DFT results

When YTiSi [P4/nmm] is calculated with r²SCAN+rVV10, the unit cell volume (Z = 2) is 123.2 Å³.
When Cs5TlPo2S [Amm2] is calculated with optB86b-vdW, the volume of the conventional unit cell is 822.4 Å³, the number of atoms in the cell is 18 and the volume per atom is 45.69 Å³.
When YScAl [Pnma] is calculated with r²SCAN, the unit cell volume (Z = 4) is 287.6 Å³.
We ran r²SCAN on Hf2Zr2O [C2/m] and found that its unit cell volume (10 atoms) is 187.4 Å³ and its volume per atom is 18.74 Å³.